Simulation summary

With MS-B86bl, we obtain for wurtzite BAs [P63mc] a volume of the unit cell (Z = 2) of 55.51 Å³.
With HSE06, we obtain for Lu2TeS [R-3m] a unit-cell volume (hexagonal axes) of 279.3 Å³, a number of formula units Z of 3 and a volume per atom of 23.27 Å³.
With PBEsol, we obtain for LuRu5 [P6/mmm] (remark: doubtful) a cell volume (6 atoms) of 95.70 Å³ and a volume per atom of 15.95 Å³.
Calculations on NiSb3 [Im-3] with r2SCAN yield a unit cell volume of 775.4 Å³, a number of atoms in the cell of 32 and a volume per atom of 24.23 Å³.
With r2SCAN, we obtain for InAu2Pr [Fm-3m] a conventional cell volume of 362.4 Å³ and a number of atoms in the cell of 16.
With r2SCAN+rVV10, we obtain for Mg4Al [Immm] a conventional cell volume of 210.2 Å³ and a number of formula units Z of 2.
Calculations on AlIn4AsSb4 [R3m] with HSE06 yield a cell volume (hexagonal axes, 30 atoms) of 976.4 Å³.
With HSE06, we obtain for CaTaVO6 [Cm] a conventional cell volume (Z = 2) of 234.5 Å³ and a volume per atom of 13.03 Å³.
Calculations on ZnAuAgSiS4 [I-4] with PET-MAD-S 1.6 (machine-learned potential) yield a cell volume (Z = 2) of 328.8 Å³ and a volume per atom of 20.55 Å³.
Calculations on URh3B2 [P6/mmm] with r2SCAN yield a unit cell volume (Z = 1) of 79.08 Å³.
Calculations on Cu2Sb-type AlMnGe [P4/nmm] with PET-OMat-S (machine-learned potential) yield a volume of the unit cell of 89.15 Å³ and a number of atoms in the cell of 6.
Calculations on HgZn2Se2Te [Cm] with Stillinger-Weber (force field) yield a volume of the conventional unit cell (12 atoms) of 311.4 Å³ and a volume per atom of 25.95 Å³.
Calculations on C18H15IO [P2_1] with r2SCAN+rVV10 yield a conventional cell volume (Z = 2) of 703.5 Å³ and a volume per atom of 10.05 Å³.
With PBEsol, we obtain for Ni5Cd [Cmmm] a cell volume of 140.5 Å³ and a number of atoms in the cell of 12.
Calculations on Al3InMg2O8 [Cm] with PBE yield a volume of the conventional unit cell of 300.5 Å³ and a number of formula units Z of 2.
Calculations on Hf2Br5Cl [Amm2] with HSE06+D3(BJ) yield a cell volume V of 459.0 Å³ and a number of formula units Z of 2.